DFT results

C5H11N3S [P2_1/c] by r²SCAN+rVV10 => volume of the unit cell (Z = 4) 686.4 Å³, volume per atom 8.580 Å³
Na2BaSrSb2 [P-4m2] by r2SCAN => volume of the unit cell 235.5 Å³, number of formula units Z 1
TaNb3S8 [Cmmm] by r2SCAN => volume of the unit cell 488.6 Å³, number of formula units Z 2, volume per atom 20.36 Å³
ilmenite-type zinc metagermanate [R-3] by r2SCAN => volume of the unit cell (hexagonal axes, 30 atoms) 295.8 Å³
Bi2SbAsSe2Te4 [Pm] by rVV10 => volume of the unit cell (Z = 1) 321.5 Å³
TaGaC [P-3m1] by r2SCAN => volume of the unit cell (6 atoms) 84.66 Å³
Cu12Sn2SiGe [Fmm2] by AM05 => volume of the unit cell 820.9 Å³, number of atoms in the cell 64, volume per atom 12.83 Å³
C9H9NO3S [P-1] by r²SCAN+rVV10 => volume of the unit cell 431.9 Å³, number of atoms in the cell 46
CaCuBi [P63mc] by PBEsol => volume of the unit cell 137.6 Å³, number of formula units Z 2, volume per atom 22.94 Å³
Pt4CuSb3 [C2/m] by r²SCAN+rVV10 => volume of the unit cell 3003 Å³, number of formula units Z 20
AgCu2Cl4 [P-42m] by GFN1-xTB (tight binding) => volume of the unit cell 182.6 Å³, number of atoms in the cell 7
ruthenium(VIII) oxide [C2/c] by PET-OMAD-S+D3(BJ) (machine-learned potential) => volume of the unit cell (20 atoms) 297.0 Å³
vanadium(IV) oxide(R) by PBE => volume of the unit cell 59.85 Å³, number of atoms in the cell 6, volume per atom 9.975 Å³
Sc3S2 [R-3m] by PBEsol => volume of the unit cell (hexagonal axes) 283.1 Å³, number of formula units Z 3
magnesium metasilicate [R3c] by revPBE => volume of the unit cell (hexagonal axes) 262.7 Å³, number of atoms in the cell 30
Pb4MgSe5 [C2/m] by r²SCAN+rVV10 => volume of the unit cell (20 atoms) 545.4 Å³
TaWMo2S5Se3 [Pm] by PBE+D3(BJ) => volume of the unit cell 223.6 Å³, number of formula units Z 1
barium zinc oxide [Cmcm] by r2SCAN => volume of the unit cell 248.3 Å³, number of atoms in the cell 16
LiNb10O18 [P21/c] by r²SCANh => volume of the unit cell (Z = 2) 707.0 Å³, volume per atom 12.19 Å³
ScY2AlGaN5 [Cm] by HSE06 => volume of the unit cell (Z = 2) 278.2 Å³
Cu2AuAl [P4/mmm] by PBEsol => volume of the unit cell 54.09 Å³, number of formula units Z 1, volume per atom 13.52 Å³
LiAuH2 [R-3m] by HSE06 => volume of the unit cell (hexagonal axes) 130.0 Å³, number of atoms in the cell 12
inverse perovskite Ba3PbO by PBEsol+D3 => volume of the unit cell (Z = 1) 157.3 Å³
InAl3N4 [R3m] by r²SCAN+D3(BJ) => volume of the unit cell (hexagonal axes) 276.7 Å³, number of formula units Z 3
MgZrN2 [Pnma] by HSE06 => volume of the unit cell 210.9 Å³, number of atoms in the cell 16, volume per atom 13.18 Å³
Mn3Ga2O8 [C2/m] by r2SCAN => volume of the unit cell (Z = 2) 294.1 Å³
CrGeWO6 [P4_2nm] by PBE => volume of the unit cell (Z = 2) 187.6 Å³, volume per atom 10.42 Å³
Mg2ZnO3 [Cmc2_1] by HSE06 => volume of the unit cell (Z = 4) 285.1 Å³
V2Zn [Fmmm] by r2SCAN => volume of the unit cell (Z = 4) 160.6 Å³
In3Al4P4As3 [R3m] by PBE => volume of the unit cell (hexagonal axes) 1020 Å³, number of atoms in the cell 42, volume per atom 24.29 Å³
CuAu-ordered GaAlN2 [P-4m2] by HSE06 => volume of the unit cell 43.52 Å³, number of atoms in the cell 4
LiSrIn4 [Cmcm] by r2SCAN => volume of the unit cell 612.5 Å³, number of formula units Z 4